## MgCu4In (F-43m)
DFT-r2SCAN results
phonon energy below which half of the resistivity at 77 K lies: 12 meV

## La2MgGeO6 (Fdd2)
DFT-r2SCAN results
net magnetic moment: 0.00 μB per atom

## trigonal AgCu$_{2}$ (P$\bar{3}$m1, no. 164), Cd-on-Ag substitution, 1 in 9
DFT-PBEsol results
density of states within about 0.4 eV of the Fermi level: 0.306 states/eV per atom

## triclinic Y$_{4}$Pt$_{9}$Al$_{24}$ (P$\bar{1}$, no. 2)
DFT-r2SCAN results
states at Fermi level with spin-orbit coupling: 0.19 per eV per atom
cohesive energy with spin-orbit coupling: 5.01 eV/atom

## tetragonal Zr$_{3}$SiO$_{8}$ (I$\bar{4}$2m, no. 121)
SevenNet-0 (machine-learned potential) results
volume: 11.1 Å³ per atom

## YGe contact to Si(110)
DFT-r2SCAN results
interface energy: -0.15 J/m²

## orthorhombic CsCd$_{2}$Cl$_{5}$ (Cmcm, no. 63)
r2SCAN+rVV10 results
energy above hull: 44 meV/atom
cohesive energy: 2.91 eV/atom
density: 4.03 g/cm³

## Bi2TeS2 (R-3m)
DFT-r2SCAN results
r2SCAN gap without the coupling: 1.42 eV